Simulation summary

r2SCAN gives chalcopyrite BeSiN2 [No. 122] (at 300 K) a lattice thermal conductivity κ_L of an individual 100 nm crystallite along the a axis of 66 W/(m K), a lattice thermal conductivity κ_L of an individual 100 nm crystallite along the b axis of 66 W/(m K) and a single-grain lattice thermal conductivity κ_l (c axis, 100 nm grain) of 74 W/(m K). r2SCAN predicts that monoclinic Ge1 O6 Te2 [No. 14] (at 300 K) has a lattice thermal conductivity κ_L of an individual 100 nm crystallite along the a axis of 6.6 W/(m K), a lattice thermal conductivity κ_L of an individual 100 nm crystallite along the b axis of 2.8 W/(m K) and a single-grain lattice thermal conductivity κ_l (c axis, 100 nm grain) of 4.3 W/(m K). r2SCAN predicts that monoclinic Ge1 N3 P1 [No. 4] (at 600 K) has a lattice thermal conductivity κ_L of an individual 100 nm crystallite along the a axis of 10 W/(m K), a lattice thermal conductivity κ_L of an individual 100 nm crystallite along the b axis of 11 W/(m K) and a single-grain lattice thermal conductivity κ_l (c axis, 100 nm grain) of 10 W/(m K). r2SCAN gives ZnMnCrS4 [Imma] (at 300 K) (remark: metallic, and in good metals electrons carry most of the heat; the lattice part leaves out scattering by electrons, so may be too high) a lattice thermal conductivity κ_L of an individual 100 nm crystallite along the a axis of 4.3 W/(m K), a lattice thermal conductivity κ_L of an individual 100 nm crystallite along the b axis of 5.4 W/(m K) and a single-grain lattice thermal conductivity κ_l (c axis, 100 nm grain) of 4.6 W/(m K).